Simulation summary

formula & theory & result \\
\hline
monolayer MoS2 on Ni(100) & r²SCAN+rVV10 & energy per unit area to separate the interface into unrelaxed slabs 1.908 J/m^2; interfacial spacing 1.946 Å; WF of the contact 5.062 eV; vacuum level with the sheet relative to that without it -0.112 eV \\
Cu(100)–1L-HfSe$_{2}$ interface & r²SCAN+rVV10 & energy per unit area to separate the interface into unrelaxed slabs 0.946 J/m^2; interfacial spacing 2.33 Å; WF of the contact 4.66 eV \\